amorphous Al3O3N, Ge on Al's site, mean over sites, Fermi level at the valence band's top, against Ge and fcc Al by r2SCAN meta-GGA (remark: the same calculation in HSE06 failed its lab check in oxides; a learned potential made the glass) → formation energy E^f[X^q] at q = +1 2.51 eV, formation energy E^f[X^q] at q = 0 5.23 eV, formation energy E^f[X^q] at q = -1 7.06 eV
RuKF₆ in No. 166 by r²SCAN + SOC → local orbital moment on F for spin quantisation along the c axis 0.004 Bohr magnetons, orbital moment of F for a-axis magnetisation 0.004 Bohr magnetons
RhMgAgF₆ in No. 163 by r2SCAN meta-GGA → dimensionless Fröhlich coupling strength for electrons 8.10, valence-band Fröhlich constant 7.47, average LO phonon energy 38 meV
La3Al4 in Immm by r2SCAN meta-GGA → real part ε1 of the complex permittivity for 633 nm light 1.9, imaginary permittivity ε″ at 633 nm 21